## ordered Hf<sub>1.5</sub>Zr<sub>0.5</sub>Al (space group P-3m1)
PBEsol results
resistivity times mean free path, ρλ (in the basal plane): 13.14 10⁻¹⁶ Ω m²
resistivity times mean free path, ρλ (along c): 10.05 10⁻¹⁶ Ω m²
Poisson's ratio (Hill average): 0.275
longitudinal speed of sound in a polycrystal: 4.529 km/s
transverse speed of sound in a polycrystal: 2.522 km/s
elastic Debye temperature: 310.8 K

## LaPtTe (space group P-6m2)
r2SCAN results
resistivity times mean free path, ρλ (in the basal plane): 24.90 10⁻¹⁶ Ω m²
resistivity times mean free path, ρλ (along c): 10.22 10⁻¹⁶ Ω m²

## Nb2PtPd (space group I4/mmm), on the lattice of Nb2PtNi
PBEsol results
resistivity times mean free path, ρλ (in the basal plane): 7.463 10⁻¹⁶ Ω m²
resistivity times mean free path, ρλ (along c): 8.030 10⁻¹⁶ Ω m²

## LaScNi<sub>2</sub>Al<sub>2</sub> (space group P-3m1)
PBEsol results
resistivity times mean free path, ρλ (in the basal plane): 15.92 10⁻¹⁶ Ω m²
resistivity times mean free path, ρλ (along c): 19.66 10⁻¹⁶ Ω m²
Poisson's ratio (Hill average): 0.402

## Ca<sub>2</sub>AuMg (space group P4/mmm)
r2SCAN results
resistivity times mean free path, ρλ (in the basal plane): 11.88 10⁻¹⁶ Ω m²
resistivity times mean free path, ρλ (along c): 12.13 10⁻¹⁶ Ω m²

## CuZrSe2 (space group P-3m1), on the lattice of LiZrSe2
PBEsol results
resistivity times mean free path, ρλ (in the basal plane): 12.20 10⁻¹⁶ Ω m²
resistivity times mean free path, ρλ (along c): 57.02 10⁻¹⁶ Ω m²

## ScLa (space group P-6m2)
PBEsol results
resistivity times mean free path, ρλ (in the basal plane): 13.38 10⁻¹⁶ Ω m²
resistivity times mean free path, ρλ (along c): 8.722 10⁻¹⁶ Ω m²

## Y<sub>3</sub>Pd<sub>2</sub>Zn (space group P4/mmm)
PBEsol results
resistivity times mean free path, ρλ (in the basal plane): 10.45 10⁻¹⁶ Ω m²
resistivity times mean free path, ρλ (along c): 22.74 10⁻¹⁶ Ω m²
Poisson's ratio (Hill average): 0.321
longitudinal speed of sound in a polycrystal: 4.334 km/s
transverse speed of sound in a polycrystal: 2.228 km/s
elastic Debye temperature: 268.9 K